{"formula": "Sr11Re4O24", "sg": "I41/a", "xc": "HSE06", "theoretical least direct gap [eV]": 1.16}
{"formula": "ZrAgGa", "sg": "P-6m2", "case": "constrained to the ZrAgAl lattice", "xc": "r²SCAN", "resistivity times mean free path, ρλ (in the basal plane) [10⁻¹⁶ Ω m²]": 20.03, "resistivity times mean free path, ρλ (along c) [10⁻¹⁶ Ω m²]": 9.752}
{"formula": "Rb3PdF5", "sg": "P4/mbm", "case": "electrons", "xc": "HSE06 + SOC", "remark": "The electrons are so heavy that they may hop rather than move in bands, which the calculation assumes", "Seebeck coefficient at 300 K (doping 1e+18 per cm³) [μV/K]": -796, "Seebeck coefficient at 300 K (doping 1e+19 per cm³) [μV/K]": -598, "Seebeck coefficient at 300 K (doping 1e+20 per cm³) [μV/K]": -399, "Seebeck coefficient at 300 K (doping 1e+21 per cm³) [μV/K]": -194}
{"formula": "Ga₂Te₅", "sg": "I4/m", "case": "bromine on the tellurium site (Br_Te), Wyck. 8h, x/a = 0.19, y/b = 0.33, z/c = 0", "xc": "r²SCAN+rVV10 with HSE06 band edges", "remark": "further charges may be stable", "transition level above valence band (+1/0) [eV]": 1.24, "transition level below conduction band (+1/0) [eV]": 0.27}